Calculated properties

## TiCsO<sub>6</sub>I (space group P312, trigonal)
PBEsol results
lowest optical phonon at the zone centre (negative if imaginary): 54.82 cm⁻¹
mean electronic relative permittivity: 3.641
long-wavelength refractive index (mean over directions): 1.908
birefringence (extraordinary less ordinary index): -0.393

## Ge7Si (space group R3m)
PBEsol results
volume: 22.4 Å³/atom

## Tl2BaPaCl8 (space group Pmmm)
r²SCAN+rVV10 results
energy above hull: 53 meV/atom
cohesive energy: 4.11 eV/atom
density: 4.82 g/cm³
formation energy with spin-orbit coupling: -2.055 eV/atom

## SnHfSr<sub>2</sub>O<sub>6</sub> (space group Fm-3m, cubic)
r2SCAN results
volume: 13.7 Å³/atom

## ScZrTe4 (space group P2/m)
r²SCAN+rVV10 results
band centre from the Fermi level (filled shells, Te 5p): -1.97 eV

## SrZn2Cl6 (space group C2/c)
r²SCAN+rVV10 shifted to the HSE06 gap results
refractive index at 589 nm (at 4° from a): 1.75
refractive index at 589 nm (along b): 1.75
refractive index at 589 nm (nearly perpendicular to the ab plane): 1.77

## Sr2BiScO6 (space group P21/c), Mg on Sc's site
HSE06 results
transition level above valence band (+2/+1): 0.70 eV
transition level below conduction band (+2/+1): 3.01 eV
transition level above valence band (+1/-1): 0.95 eV
transition level below conduction band (+1/-1): 2.75 eV

## YBiOS2 (space group Ima2)
PBEsol results
lowest optical phonon at the zone centre (negative if imaginary): 64.63 cm⁻¹
mean electronic relative permittivity: 10.13
long-wavelength refractive index (mean over directions): 3.183

## Pt<sub>3</sub>Si (space group Pnma, orthorhombic)
r2SCAN results
electrons per atom (filled shells, Pt 5d): 9.0
band centre from the Fermi level (filled shells, Pt 5d): -3.76 eV
electrons per atom (filled shells, Si 3p): 2.7
band centre from the Fermi level (filled shells, Si 3p): -5.84 eV

## ReNaO<sub>2</sub>F<sub>4</sub> (space group P-42<sub>1</sub>m, tetragonal)
r²SCAN+SOC results
valence spin splitting: 0.00 meV
conduction spin splitting: 61 meV

## SrBi<sub>2</sub>Nb<sub>2</sub>O<sub>9</sub> (strontium bismuth niobate) (space group Cmc2<sub>1</sub>, orthorhombic)
r2SCAN results
strongest Raman line: 209 cm-1
strongest Raman line percent of area: 12
strongest Raman line efficiency: 490 ×10⁻⁹ per cm per sr
total Raman efficiency: 4000 ×10⁻⁹ per cm per sr
mean electronic permittivity: 5.43

## Mg2CuAuSb2 (space group Pm)
r2SCAN results
volume: 21.2 Å³/atom